compound; functional; remark; result
amorphous Ge19In16As5Se60; r2SCAN+rVV10; a learned potential made the glass; "mean Born effective charge of arsenic 1.52 e; mean Born effective charge of germanium 2.36 e; mean Born effective charge of indium 3.09 e; mean Born effective charge of selenium -1.69 e"
amorphous Hf83Ta17 oxide; r2SCAN+rVV10; a learned potential made the glass; "mean Born effective charge of hafnium 5.08 e; mean Born effective charge of oxygen -2.49 e; mean Born effective charge of tantalum 5.90 e"
amorphous 46In2O3-33.6SnO2-11.7SiO2-8.8WO3 (mol%); r2SCAN+rVV10; a learned potential made the glass; "mean Born effective charge of indium 3.35 e; mean Born effective charge of oxygen -2.08 e; mean Born effective charge of silicon 3.33 e; mean Born effective charge of tin 4.03 e; mean Born effective charge of tungsten 5.40 e"
amorphous 51.6In2O3-38.7SnO2-9.7Ga2O3 (mol%); r2SCAN+rVV10; a learned potential made the glass; "mean Born effective charge of gallium 2.94 e; mean Born effective charge of indium 3.30 e; mean Born effective charge of oxygen -2.11 e; mean Born effective charge of tin 4.01 e"